crystal & space group & theory & result \\
\hline
HgIr2O6 & C2/m, No. 12 & r2SCAN & energy above hull (E_hull) 92 meV atom⁻¹; atomisation energy per atom 4.19 eV/atom; ρ_calc 9.87 g/cm³; formation enthalpy with spin-orbit coupling -0.678 eV/atom \\
HfZrTiNi2Pd2As4 & Pm, No. 6 & r2SCAN & shear modulus μ 61.4 GPa; Young's modulus of elasticity 161 GPa; Poisson's ratio 0.31; ρ_calc 8.62 g/cm³; bulk modulus 141 GPa; A^U 0.20 \\
lithium tetrahydroberyllate (Li2BeH4) & P2_1/c, No. 14 & r2SCAN & incompressibility 29 GPa \\
ZrHf2Ru3 & P4/mmm & OFR2 & density of states within about 0.2 eV of the Fermi energy 0.228 states/eV per atom \\